We ran DFT-r2SCAN on AuSn on CdS(10-10) and found that its interface energy is 0.53 J/m².

We ran DFT-r2SCAN on RhAs on InAs(001) and found that its interface energy is 0.84 J/m².

We ran DFT-r2SCAN on TiB in contact with InGaP2(001) and found that its interface energy is 0.72 J/m².

When Mg in contact with diamond(110) is calculated with DFT-r2SCAN, the interface energy is 3.68 J/m².

We ran DFT-r2SCAN on PtSi on Si(111), with segregated Pd and found that its interface energy is 0.49 J/m².

When Eu in contact with 6H-SiC(000-1) is calculated with DFT-r2SCAN, the interface energy is 0.77 J/m².

When YPd3 in contact with CdTe(110) is calculated with DFT-r2SCAN, the interface energy is 0.39 J/m².

We ran DFT-r2SCAN on TiSi in contact with Si(111), with Be segregated at the interface and found that its interface energy is 1.30 J/m².

When the copper–ruthenium interface is calculated with DFT-r2SCAN, the interface energy is 1.05 J/m² and the work of separation is 3.36 J/m².

When Pt2Ge in contact with GaP(100) is calculated with DFT-r2SCAN, the interface energy is 0.50 J/m².

We ran DFT-r2SCAN on MoAl5 in contact with AlGaAs2(110) and found that its interface energy is 1.07 J/m².

When Lu in contact with Ga2AsP(110) is calculated with DFT-r2SCAN, the interface energy is -4.02 J/m².